Computed values

| compound | case | theory | remark | unrelaxed charge transition level from E_VBM, -1 → 0 in the -1 geometry [eV] | vertical (Franck–Condon) -1 → 0 transition level below the CBM [eV] |
|---|---|---|---|---|---|
| amorphous Al2O3 | As on Al's site, mean over sites | HSE | this method missed its lab check; a learned potential made the glass | 2.20 | 3.26 |
| O66.67Si33.33 glass | Sb substituting for Si, mean over sites | HSE | this method missed its lab check; a learned potential made the glass; HSE06 spreads holes too much in silica | 2.17 | 5.32 |